{"compound": "rhombohedral LaMn2AcO6", "space_group": "R32, rhombohedral", "system": "transition: Curie", "method": "GGA-PBE", "energy of the spin-disordered state relative to the magnetically ordered state [meV per spin]": 88, "fraction of the local moment magnitude retained in the spin-disordered state [%]": 97, "change in pressure from ordered to disordered local moments [GPa]": -0.3}